DFT results

With r2SCAN meta-GGA, we obtain for YScZnIn (F-43m) an E_f of -0.47 eV/atom. Calculations on Ta5Cu4Ge4 (I4/m) with r2SCAN meta-GGA yield an E_f of -0.28 eV/atom. Calculations on CsAu (caesium auride) (Cmcm) with optB88-vdW (remark: doubtful: it includes the strain energy of another functional's geometry) yield an E_f of -0.45 eV/atom. Calculations on alpha-bismuth orthotantalate with r2SCAN meta-GGA yield an E_f of -2.43 eV/atom. Calculations on rhombohedral barium cerium oxide with HSE06+D3 yield an E_f of -3.33 eV/atom. Experimentally, BaCeO3 (Pnma) has a formation enthalpy of -1686.5 kJ/mol, or -3.4959 eV/atom (298.15 K, calorimetry). Calculations on Cs2HfS3 (Cmcm) with HSE06 hybrid DFT yield an E_f of -1.67 eV/atom. Calculations on La2ZrRh4As3 (P-4m2) with r2SCAN meta-GGA yield an E_f of -1.08 eV/atom. Calculations on Rb2Mo3O9(SeO3) (P63) with r2SCAN meta-GGA yield an E_f of -1.99 eV/atom. With HSE06 hybrid DFT, we obtain for TiVMn2S8 (P1) (remark: doubtful: it includes the strain energy of another functional's geometry) an E_f of -0.89 eV/atom. With r2SCAN meta-GGA, we obtain for ZrMoMn (Imma) (spin-unpolarized) an E_f of 0.04 eV/atom. Calculations on InLaCuGa2 (I-4m2) with LAK (remark: doubtful: it includes the strain energy of another functional's geometry) yield an E_f of -0.50 eV/atom. Calculations on Sr2HfS4 (P21/m) with r²SCAN+rVV10 yield an E_f of -2.08 eV/atom. Calculations on Zr4RhC2 (Cmcm) with r2SCAN meta-GGA yield an E_f of -0.82 eV/atom. Calculations on Cd4S3Te (R3m) with vdW-DF2 yield an E_f of -0.65 eV/atom. With PET-MAD-S 1.6 (machine-learned potential), we obtain for InGa2B2As5 (Imm2) an E_f of -0.13 eV/atom. With WC, we obtain for TaNbW2Co8 (P3m1) (remark: doubtful: it includes the strain energy of another functional's geometry) an E_f of -0.10 eV/atom. Calculations on SrPdZnGa2 (I-4m2) with r2SCAN meta-GGA yield an E_f of -0.56 eV/atom. With HSE06 hybrid DFT, we obtain for ZnInGaSe3Te (P1) (P1-ordered, unlike-pair fraction 67%) an E_f of -0.68 eV/atom. With r2SCAN meta-GGA, we obtain for HfNbIr6 (P4/mmm) an E_f of -0.78 eV/atom. With r2SCAN meta-GGA, we obtain for WNi6Ag (P4/mmm) an E_f of 0.07 eV/atom. With SCAN+rVV10, we obtain for In4NAs2P (P3m1) an E_f of -0.09 eV/atom. Calculations on Sc2RuGa (Fm-3m) with r2SCAN meta-GGA yield an E_f of -0.64 eV/atom. Calculations on RuRh3In4 (P4/mmm) with r²SCAN+rVV10 yield an E_f of -0.44 eV/atom. Calculations on TaNiPtZn (F-43m) with r2SCAN meta-GGA yield an E_f of -0.41 eV/atom.